DFT results

formula & space group & functional & formation energy per atom [eV per atom] \\
\hline
Na3GaI4 & I4/mmm & DFT-PBEsol & -1.17 \\
Li$_{2}$SrPbSb$_{2}$ & P$\bar{3}$m1, no. 164 & r²SCAN+rVV10 & -0.75 \\